First-principles data

At the r2SCAN level, CaZn₅ (Cmcm, no. 63) shows a nearest neighbours (Zn–Zn) of 2.50 Å and a nearest neighbours (Ca–Zn) of 3.16 Å.